According to r2SCAN, TlRuF6 (R-3m) has a unit-cell volume (hexagonal axes) of 386.6 Å³, a number of atoms in the cell of 24 and a volume per atom of 16.11 Å³.
At the r2SCAN+rVV10 level, La2SnO5 (P2_1/c) shows a unit-cell volume (32 atoms) of 438.1 Å³.
According to LDA, InGaN2 (P3m1) has a unit-cell volume (8 atoms) of 104.0 Å³.
At the r2SCAN level, Nb3Fe3Ni3InGa2 (Imm2) shows a unit-cell volume of 329.1 Å³ and a number of atoms in the cell of 24.
According to PET-OMAD-S (machine-learned potential), TiMoN (Fdd2) has a unit-cell volume (Z = 8) of 285.0 Å³.
According to r2SCAN, RuCu2Al3 (P4/mmm) has a unit-cell volume of 78.48 Å³ and a number of formula units Z of 1.
At the PBEsol level, PtAgCuAl (Pmmm) shows a unit-cell volume of 56.98 Å³ and a number of atoms in the cell of 4.
At the r2SCAN level, Sr2Ag12Ga5 (R-3m) shows a unit-cell volume (hexagonal axes) of 1104 Å³ and a number of atoms in the cell of 57.
According to r2SCAN, Ca2LaAl3Si3 (P-62m) has a unit-cell volume (Z = 1) of 203.7 Å³ and a volume per atom of 22.63 Å³.
According to PBEsol, BiAlO3 (R3m) has a unit-cell volume (hexagonal axes) of 384.1 Å³ and a number of atoms in the cell of 30.
According to GAM, Fe4C2AsSe (P-6m2) (remark: doubtful: it relaxed to a cell whose proportions differ from the given one's by over 8%) has a unit-cell volume (Z = 1) of 91.63 Å³.
At the SG4 level, Y6BiO12 (R-3) shows a unit-cell volume (hexagonal axes) of 782.3 Å³, a number of atoms in the cell of 57 and a volume per atom of 13.72 Å³.
According to PBEsol, Li2Ge4Sb3 (R-3m) has a unit-cell volume (hexagonal axes, Z = 3) of 561.1 Å³.
At the PBEsol level, InGaAl10N6P6 (P1) shows a unit-cell volume of 364.5 Å³ and a number of atoms in the cell of 24.
According to r2SCANh, Ag8InGa7O16 (P1) has a unit-cell volume of 443.2 Å³ and a number of formula units Z of 1.
According to rev-vdW-DF2, HfZrTiS4Se2 (Cm) has a unit-cell volume of 397.1 Å³ and a number of atoms in the cell of 18.
According to r2SCAN+D3(BJ), Te2As2Se (R-3m) has a unit-cell volume (hexagonal axes) of 396.4 Å³, a number of atoms in the cell of 15 and a volume per atom of 26.43 Å³.
At the HISS level, NbVW (P-3m1) (remark: doubtful: it relaxed to a cell whose proportions differ from the given one's by over 8%) shows a unit-cell volume (Z = 2) of 93.21 Å³.
According to HSE06, Zr3Co4Ge4 (Immm) has a unit-cell volume (Z = 2) of 321.7 Å³.
At the PBEsol level, CrPt4CoP (P4/mmm) (remark: doubtful) shows a unit-cell volume of 98.41 Å³ and a number of formula units Z of 1.
According to r2SCAN, EuNpO4 (C2/c) has a unit-cell volume (Z = 4) of 323.3 Å³.
At the r2SCAN+U level, Na-ordered P2-NaCo2O4 shows a unit-cell volume (28 atoms) of 301.3 Å³.
At the HSE06 level, VRuO4 (Cmmm) shows a unit-cell volume of 117.9 Å³, a number of formula units Z of 2 and a volume per atom of 9.825 Å³.
According to r2SCAN, BeZn2SeTe2 (P3m1) has a unit-cell volume of 146.8 Å³ and a number of formula units Z of 1.